We ran r²SCAN on Ba₃In₂H₆P₆O₁₈ (R3̄, rhombohedral) and found that its calculated least direct gap is 5.99 eV. We ran r2SCAN+rVV10 on AuYSrTe₂S (Cmcm, orthorhombic) and found that its mean Bader charge (Sr) is 1.50 e, its mean Bader charge (Y) is 1.91 e, its mean Bader charge (Au) is -0.28 e, its mean Bader charge (Te) is -1.02 e and its mean Bader charge (S) is -1.10 e. When CaCdF4 (I41/amd) is calculated with HSE06+BSE, the binding energy of the lowest direct exciton is 1.098 eV and the refractive index at 589 nm with excitons is 1.588. When WCu2 (P6/mmm) (on the lattice of TiCu2) is calculated with MACE-MPA-0 (machine-learned potential), the lowest optical phonon at the zone centre (negative if imaginary) is 105.6 cm⁻¹. When H₃BOF₄ (P1̄, triclinic) (6 GPa) is calculated with PET-OMAD-S+D3(BJ) (machine-learned potential), the lowest optical phonon at the zone centre (negative if imaginary) is 113.6 cm⁻¹. When γ-dinickel orthosilicate (-1% strain applied along the [111] axis) is calculated with WC, the net magnetic moment is 0.6 μB/atom. When MnCo₃S₄ (P4̄3m, cubic) is calculated with r2SCAN+U and HSE06 (remark: signs depend on the cell's orientation), the piezoelectric stress coefficient (e14) is -0.23 C/m². When C₁₀H₁₁CdNO₈ (P1̄, triclinic) is calculated with r2SCAN+rVV10, the elastic constant (C45) is 6.1 GPa, the elastic constant (C46) is -3.9 GPa and the elastic constant (C56) is 0.9 GPa. We ran r²SCAN on Zn2PN3 (Cmc21) (remark: without LO-TO splitting) and found that its highest zone-center phonon frequency is 991 cm-1. When AlCo₆Sc₁₂ (Im3̄, cubic) is calculated with r²SCAN, the states at the Fermi level per eV per atom of its element (Sc 3d) is 0.63, the states at the Fermi level per eV per atom of its element (Co 3d) is 0.51 and the states at the Fermi level per eV per atom of its element (Al 3p) is 0.33. When hexagonal GaYO₃ (P6₃cm, hexagonal) is calculated with r²SCAN, the calculated least direct gap is 3.68 eV. When AlCuPtHf (F4̄3m, cubic) is calculated with r²SCAN, the mean interband ε2 from 800 to 2500 nm is 19. We ran r²SCAN on ZrCuSr₂S₅ (Cmc2₁, orthorhombic) and found that its elastic constant (C11) is 123 GPa, its elastic constant (C12) is 31.7 GPa, its elastic constant (C13) is 37.8 GPa, its elastic constant (C22) is 78.2 GPa, its elastic constant (C23) is 37.4 GPa and its elastic constant (C33) is 77.6 GPa. When T2 phase W₅SiB₂ is calculated with r²SCAN, the nearest neighbours (B–B) is 2.15 Å, the nearest neighbours (W–B) is 2.34 Å and the nearest neighbours (W–Si) is 2.57 Å. We ran r2SCAN shifted to the HSE06 gap on MgCu₂SiSe₂S₂ (C2, monoclinic) and found that its refractive index at long wavelengths is 2.48, its electronic permittivity is 6.16, its refractive index at 589 nm is 2.65, its birefringence at long wavelengths is 0.083, its birefringence at 589 nm is 0.110 and its onset of direct absorption at 1 per μm is 2.58 eV. When Ga₈Co₄Y (I4/mmm, tetragonal) is calculated with r²SCAN, the resistivity times mean free path along worst axis is 25.1 ×10⁻¹⁶ Ω m². We ran r²SCAN on the O 1s XPS peak of Nb₇LaO₁₉ (P321, trigonal) (reference: IrO2, in space group 136) and found that its binding energy from the valence band top is 527.91 eV, its binding energy shift is -2.09 eV, its initial state part of the shift is -3.16 eV and its screening part of the shift is 1.07 eV. We ran HSE06 on the (100) surface of α-Hg3S2Cl2 (I213) (ending in half a plane of Cl over half a plane of Hg, half a plane of Cl and Hg, from the bulk band edges) and found that its surface ionization energy is 7.7 eV. When potassium barium orthophosphate (Pnma, orthorhombic) (T/K = 300) is calculated with r²SCAN, the cubic forces at classical thermal displacements percent of harmonic is 14. When dicesium sodium hexacyanocobaltate (P2₁/c, monoclinic) is calculated with r²SCAN, the static dielectric constant is 6. We ran HSE06, on the structure from r2SCANh, of the electrons alone, at long wavelengths on SnSrGeO₅ (C2/c, monoclinic) and found that its refractive index in HSE06 is 1.816 and its birefringence in HSE06 is 0.051. We ran r2SCAN+D3(BJ) on PtNO₂F₆ (Cmmm, orthorhombic) (1.5 GPa) and found that its lowest optical phonon at the zone centre (negative if imaginary) is -271.6 cm⁻¹. When C₁₇H₉ClO₃ (P1̄, triclinic) is calculated with r2SCAN+rVV10, the field gradient Vzz (Cl) is 35.8 ×10²¹ V/m², the field gradient's asymmetry (Cl) is 0.18, the quadrupole coupling size (Cl) is 70.6 MHz and the highest NQR line (Cl) is 35.5 MHz. We ran r²SCAN on AlAg₂Mg₂ (C2/c, monoclinic) and found that its mean Bader charge (Mg) is 1.54 e, its mean Bader charge (Ag) is -1.40 e and its mean Bader charge (Al) is -0.28 e. We ran r²SCAN on La₆Sb₄O₁₂Te₃ (Fd3̄m, cubic) (T/K = 600) and found that its frequency below which heat is carried in 100 nm grains (50%) is 33 cm-1 and its frequency below which heat is carried in 100 nm grains (90%) is 119 cm-1. We ran PBEsol on BeAl2Se4 (Fd-3m) and found that its rise of the highest Raman-active line for 1% of linear compression is 27.4 cm⁻¹. When SnTi₂O₆ (P3̄1m, trigonal) is calculated with r2SCAN+D3(BJ)-ATM, the mean electron effective mass is 0.85 m_e. When PaTl₂NaS₄ (P2/m, monoclinic) is calculated with r2SCAN+rVV10, the nearest neighbours (Pa–S) is 2.55 Å, the nearest neighbours (Na–S) is 2.81 Å and the nearest neighbours (Tl–S) is 3.11 Å. When RbF2 (I4/mmm) (+2% uniaxial strain along [100]) is calculated with MS-PBEl, the density of states within about 0.2 eV of the Fermi level is 1.681 states/eV per atom and the mean Fermi velocity is 0.650 10⁵ m/s. We ran r²SCAN on Zn₇HgSe₈ (P3m1, trigonal) and found that its lowest optical phonon at the zone centre (negative if imaginary) is 19.02 cm⁻¹, its mean lattice thermal conductivity at 300 K is 2.840 W/(m K), its lattice thermal conductivity across the c axis at 300 K is 3.807 W/(m K) and its mean lattice thermal conductivity at 300 K with a single isotope of each element is 2.974 W/(m K). When a L12 AlPt₃(311) slab (7.0 Å thick film) is calculated with HSE06 (remark: doubtful: it includes the strain energy of another functional's geometry), the surface energy is 2.0 J/m2. We ran r2SCAN+rVV10 on the ruthenium(0001)–lanthanum oxide (0001) interface (remark: this method failed a lab check: a work of adhesion's change between two substrates) and found that its work of separation is 1.36 J/m², its work of adhesion (at most twice the metal's surface energy) is 1.36 J/m² and its contact angle is 126 degrees.